DFT results

crystal; space group; functional; absorption cross section per particle volume (C_abs/V) for a small sphere immersed in water, 400 to 700 nm [μm²/μm³]; absorption cross section per particle volume (C_abs/V) for a small sphere immersed in water, 700 to 1350 nm [μm²/μm³]
Sc4CNS2; P-3m1; DFT-r2SCAN; 12; 9.0
Ir2RhV; Cmcm; DFT-r2SCAN; 5.3; 2.1
IrTi; Cmcm; DFT-r2SCAN; 7.8; 2.5
BaLaAg2Sb2; P-3m1; r2SCAN+rVV10; 14; 2.5
NbTi4SiSb2; I4/mcm; DFT-r2SCAN; 15; 5.5
ScCuZn4; Pmma; DFT-r2SCAN; 15; 5.1
Y2HfAl9; P4/mmm; DFT-r2SCAN; 11; 6.2
ZrCu4Si2; P42/mnm; DFT-r2SCAN; 15; 6.1
GaFe3; Pm-3n; DFT-r2SCAN; 17; 5.3
SrCa2Zn; P4mm; DFT-r2SCAN; 56; 5.2
IrNi2Mo; Pnma; DFT-r2SCAN; 6.4; 2.8
PtZr3P; Cmcm; DFT-r2SCAN; 19; 4.3
copper(I) oxide; P21/m; DFT-r2SCAN; 11; 3.4
ZnRhNiZr; I-4m2; DFT-r2SCAN; 13; 5.0
Cu3SrSe3; R-3; DFT-r2SCAN; 2.9; 15
Au2Ni6NS; R-3m; DFT-r2SCAN; 16; 7.3
H-phase AlTi2C; -; DFT-r2SCAN; 13; 6.4
Re4LaGeSi; Amm2; DFT-r2SCAN; 6.4; 4.7
La6RhZn5; Immm; DFT-r2SCAN; 18; 5.5
Zr5Te4; I4/m; DFT-r2SCAN; 20; 7.3
Al4Zn6Sr; P-6m2; DFT-r2SCAN; 7.5; 2.0
PdHfSi; Pnma; DFT-r2SCAN; 13; 3.2
barium monosilicide; Pnma; DFT-r2SCAN; 12; 4.8
Ru5Ta6Ti; Cmmm; DFT-r2SCAN; 10; 3.6
SrAgAl; Pnma; DFT-r2SCAN; 19; 4.7
Ca2Pd2Zn15; R-3m; DFT-r2SCAN; 16; 2.5
Ga2Pt3As; Cmcm; DFT-r2SCAN; 18; 5.6
AgNTe2; Cmmm; r2SCAN+rVV10; 37; 4.9
CuYSi2; P21/m; DFT-r2SCAN; 13; 4.3
half-Heusler IrMnSb; F-43m; DFT-r2SCAN; 12; 11
In3YLa2; P4/mmm; DFT-r2SCAN; 18; 3.9